Computed values

Compound & Space group & Theory & Thermopower S (undoped, a direction, 900 K) [uV/K] & Thermoelectric power of the undoped crystal parallel to the b axis at 900 K [uV/K] & Thermopower S (undoped, c direction, 900 K) [uV/K] \\
\hline
CuCaAsO$_{4}$ & Imma, #74 & r2SCAN + SOC & 90 & -856 & -952 \\